{"formula": "In₀.₅₆₂₅Al₀.₂₅Ga₀.₁₈₇₅As/InP heterojunction, pseudomorphic on InP(110)", "xc": "HSE06 + SOC", "conduction-band offset (InP minus In₀.₅₆₂₅Al₀.₂₅Ga₀.₁₈₇₅As) [eV]": 0.070, "valence-band offset (In₀.₅₆₂₅Al₀.₂₅Ga₀.₁₈₇₅As minus InP) [eV]": 0.329, "calculated band gap Eg of In₀.₅₆₂₅Al₀.₂₅Ga₀.₁₈₇₅As [eV]": 0.985, "calculated band gap Eg of InP [eV]": 1.384}
{"formula": "LAMOX (La₂Mo₂O₉)", "sg": "P1, no. 1", "xc": "DFT (r2SCAN)", "remark": "signs depend on the cell's orientation", "piezoelectric constant e21 [C/m²]": 0.27, "piezoelectric constant e22 [C/m²]": 0.56, "piezoelectric constant e23 [C/m²]": 0.10, "piezoelectric constant e24 [C/m²]": -0.10, "piezoelectric constant e25 [C/m²]": 0.10, "piezoelectric constant e26 [C/m²]": 0.22}